Calculated properties

r2SCAN gives Be4Si2C5 (space group P-3m1) a volume of the unit cell (Z = 1) of 92.84 Å³ and a volume per atom of 8.440 Å³.

PET-OMAD-S (machine-learned potential) gives the tantalum molybdenum boride Ta2MoB6 (space group R-3m) a unit-cell volume (hexagonal axes, 27 atoms) of 240.3 Å³.

r2SCAN gives the yttrium scandium indium arsenide YSc2InAs (space group P4/mmm) a cell volume V (Z = 1) of 134.3 Å³.

PBE+D3 gives the cesium rubidium gallium sulfide Cs3RbGa4S8 (space group C2) a unit-cell volume of 1006 Å³ and a number of atoms in the cell of 32.

PBE+U predicts that BaFeNO5 (space group Cm) has a volume of the unit cell (32 atoms) of 532.8 Å³.

r2SCAN+U gives the potassium uranium plutonium oxide K4U3PuO12 (space group Im-3m) a volume of the conventional unit cell of 634.0 Å³ and a number of atoms in the cell of 40.

r2SCAN predicts that intermetallic HfZr2Bi3 (space group Cmcm) has a cell volume of 601.9 Å³ and a number of formula units Z of 4.

PBEsol gives intermetallic AgAl (space group P3m1) a conventional cell volume (4 atoms) of 65.29 Å³ and a volume per atom of 16.32 Å³.

r2SCAN+D3(BJ) predicts that LuSb5TeO12 (space group P1) has a cell volume V of 275.9 Å³, a number of formula units Z of 1 and a volume per atom of 14.52 Å³.

rev-vdW-DF2 predicts that the lithium tin germanide Li3SnGe2 (space group Cmmm) has a unit cell volume (12 atoms) of 208.8 Å³.

rMS-RPBEl predicts that intermetallic TiNiCo2 (space group P4/mmm) has a unit-cell volume of 46.36 Å³, a number of formula units Z of 1 and a volume per atom of 11.59 Å³.

PBEsol predicts that the copper gallium germanide Cu12Ga3Ge (space group Fmm2) has a volume of the unit cell (64 atoms) of 781.5 Å³.

PET-OMat-S (machine-learned potential) predicts that the hafnium zirconium oxide HfZr3O8 (space group Amm2) has a volume of the unit cell (24 atoms) of 275.5 Å³.

r2SCAN gives the sodium gold fluoride Na2AuF8 (space group C2/m) a unit cell volume (22 atoms) of 306.9 Å³.

PBEsol gives Zn3PSb (space group Pmm2) a cell volume (5 atoms) of 102.8 Å³.

r2SCAN gives intermetallic Ba2AuBi (space group Fm-3m) a conventional cell volume (16 atoms) of 582.9 Å³ and a volume per atom of 36.43 Å³.

r2SCAN gives intermetallic ZrTi5Ga3 (space group P6_3/mcm) a unit cell volume of 301.9 Å³ and a number of formula units Z of 2.

HSE06 predicts that ZrTi2AlB (space group P4/mmm) has a cell volume of 83.28 Å³ and a number of formula units Z of 1.

SevenNet-0 (machine-learned potential) gives Co (cobalt) (space group Fd-3m) a volume of the conventional unit cell (24 atoms) of 273.9 Å³ and a volume per atom of 11.41 Å³.

OFR2 predicts that HfMo2 (space group Fd-3m) has a cell volume V (24 atoms) of 423.1 Å³ and a volume per atom of 17.63 Å³.

r2SCAN+rVV10 gives the silver tungsten selenide Ag2WSe4 (space group I-42m) a volume of the unit cell (Z = 2) of 372.5 Å³.

PBEsol predicts that the yttrium scandium gallium nitride YSc2GaN4 (space group I4/mmm) has a unit cell volume (Z = 2) of 186.8 Å³.

PBEsol predicts that NaCuO2 (sodium cuprate(III)) (space group C2/m) has a volume of the unit cell (8 atoms) of 92.48 Å³.

PBE gives Ti2V2Si3Pd (space group Pm) a conventional cell volume (Z = 1) of 118.1 Å³ and a volume per atom of 14.77 Å³.

r2SCAN predicts that CsPbAsO4 (space group P2_1/m) has a unit-cell volume of 296.4 Å³ and a number of atoms in the cell of 14.

r2SCAN predicts that chalcopyrite cadmium silicon arsenide has a volume of the conventional unit cell (Z = 4) of 383.5 Å³.

HSE06 predicts that the cesium molybdenum oxide Cs2Mo3O10 (space group C2/c) has a unit cell volume (Z = 4) of 1206 Å³ and a volume per atom of 20.10 Å³.

r2SCAN gives Ce(AsO4)F (space group Pnma) a cell volume V of 412.4 Å³ and a number of atoms in the cell of 28.

r2SCAN predicts that Ni6AuAg3InSn (space group P3m1) has a cell volume V of 190.6 Å³ and a number of atoms in the cell of 12.

PET-OMat-S (machine-learned potential) predicts that intermetallic ScAu5 (space group P-62m) has a cell volume V of 109.7 Å³, a number of formula units Z of 1 and a volume per atom of 18.29 Å³.

revTPSS gives intermetallic ScNbFe3Ni (space group R3m) a unit-cell volume (hexagonal axes, Z = 3) of 233.6 Å³ and a volume per atom of 12.98 Å³.

MACE-MPA-0 (machine-learned potential) predicts that Ge4MgSSe4 (space group R3m) has a volume of the conventional unit cell (hexagonal axes, 30 atoms) of 671.2 Å³ and a volume per atom of 22.37 Å³.